DFT results

DFT (PBEsol) run on CaCu3Si in I4mm finished: unit cell volume = 158.7 Å³, number of formula units Z = 2
DFT (r2SCAN) run on VBaSe₄ in P31c finished: conventional cell volume (Z = 6) = 945.4 Å³